Simulation summary

Mg4ZnO5 (C2/m) was studied in r2SCAN+rVV10, where its hole polaron level above the VBM equals 1.61 eV and its E_ST(h⁺) equals 0.56 eV.